Calculated properties

Task: estimate the PBEsol+DMFT result for MoCu<sub>2</sub>Br<sub>6</sub> (space group R-3) (-2.4% biaxial strain in the (0001) plane).
Answer: largest screened d-shell local moment in the paramagnetic phase 2.129 Bohr magnetons and largest instantaneous d-shell magnetic moment 2.598 Bohr magnetons

Q: What does PBEsol+DMFT give for In<sub>6</sub>AuNi<sub>2</sub>Pd (space group Pm)?
A: The largest screened d-shell local moment in the paramagnetic phase is 0.041 Bohr magnetons, the largest instantaneous d-shell magnetic moment is 0.952 Bohr magnetons and the effective mass enhancement is 1.129.

Q: What does PBEsol+DMFT give for Co<sub>5</sub>NbTi<sub>4</sub> (space group P4/mmm) (-0.8% biaxial strain in the (100) plane)?
A: The largest screened d-shell local moment in the paramagnetic phase is 0.433 Bohr magnetons, the largest instantaneous d-shell magnetic moment is 1.752 Bohr magnetons and the effective mass enhancement is 1.495.

Q: What does PBEsol+DMFT give for an Al<sub>Co</sub> center in CoMn<sub>2</sub>B<sub>2</sub> (space group Cmmm) (1 in 6)?
A: The largest screened d-shell local moment in the paramagnetic phase is 1.838 Bohr magnetons and the largest instantaneous d-shell magnetic moment is 2.581 Bohr magnetons.

Q: What does PBEsol+DMFT give for Ti4RhCo3 (space group P4/mmm) (on the lattice of Sc4RhCo3)?
A: The largest screened d-shell local moment in the paramagnetic phase is 0.731 Bohr magnetons, the largest instantaneous d-shell magnetic moment is 1.641 Bohr magnetons and the effective mass enhancement is 1.911.

Q: What does PBEsol+DMFT give for MoH3F3 (space group R3m) (at 12 GPa)?
A: The largest screened d-shell local moment in the paramagnetic phase is 0.016 Bohr magnetons and the largest instantaneous d-shell magnetic moment is 1.323 Bohr magnetons.

Q: What does PBEsol+DMFT give for Sc2MnCo3 (space group P-3m1) (on the lattice of Sc2MnRh3)?
A: The largest screened d-shell local moment in the paramagnetic phase is 3.705 Bohr magnetons and the largest instantaneous d-shell magnetic moment is 3.836 Bohr magnetons.

Q: What does PBEsol+DMFT give for RuIr<sub>3</sub> (space group Imm2)?
A: The largest screened d-shell local moment in the paramagnetic phase is 0.135 Bohr magnetons, the largest instantaneous d-shell magnetic moment is 1.578 Bohr magnetons and the effective mass enhancement is 1.059.

Q: What does PBEsol+DMFT give for the (100) surface of Sn<sub>6</sub>Fe<sub>4</sub>Mg (space group I-42m) (9.8 Å film)?
A: The largest screened d-shell local moment in the paramagnetic phase is 2.317 Bohr magnetons and the largest instantaneous d-shell magnetic moment is 2.584 Bohr magnetons.

Q: What does PBEsol+DMFT give for C<sub>11</sub>H<sub>15</sub>CuCl<sub>2</sub>N<sub>2</sub>O<sub>2</sub> (space group P1) (on the lattice of C11H15AuCl2N2O2)?
A: The largest screened d-shell local moment in the paramagnetic phase is 0.044 Bohr magnetons and the largest instantaneous d-shell magnetic moment is 0.741 Bohr magnetons.

Task: estimate the PBEsol+DMFT result for RhCo3Ni2Ga6 (space group I4/mmm) (+3% biaxial strain in the (110) plane).
Answer: largest screened d-shell local moment in the paramagnetic phase 0.366 Bohr magnetons, largest instantaneous d-shell magnetic moment 1.424 Bohr magnetons and effective mass enhancement 1.528

Task: estimate the PBEsol+DMFT result for GaMnGe (space group P4/nmm) (+2% biaxial strain in the (001) plane).
Answer: largest screened d-shell local moment in the paramagnetic phase 1.886 Bohr magnetons and largest instantaneous d-shell magnetic moment 2.569 Bohr magnetons

Task: estimate the PBEsol+DMFT result for a neutral V<sub>F</sub> center (3-fold site) in cotunnite-type manganese(II) fluoride (space group Pnma) (24-atom cell) (remark: not the ground state).
Answer: largest screened d-shell local moment in the paramagnetic phase 4.928 Bohr magnetons and largest instantaneous d-shell magnetic moment 4.935 Bohr magnetons

Q: What does PBEsol+DMFT give for Al<sub>4</sub>CoIr<sub>5</sub> (space group P4/mmm) (-1% biaxial strain in the (001) plane)?
A: The largest screened d-shell local moment in the paramagnetic phase is 1.829 Bohr magnetons and the largest instantaneous d-shell magnetic moment is 2.021 Bohr magnetons.

Q: What does PBEsol+DMFT give for Hf2Cr3Fe (space group R-3m)?
A: The largest screened d-shell local moment in the paramagnetic phase is 0.498 Bohr magnetons, the largest instantaneous d-shell magnetic moment is 2.046 Bohr magnetons and the effective mass enhancement is 1.413.

Q: What does PBEsol+DMFT give for Ag<sub>7</sub>Co (space group I4/mmm) (on the lattice of CoPd7)?
A: The largest screened d-shell local moment in the paramagnetic phase is 1.728 Bohr magnetons and the largest instantaneous d-shell magnetic moment is 1.882 Bohr magnetons.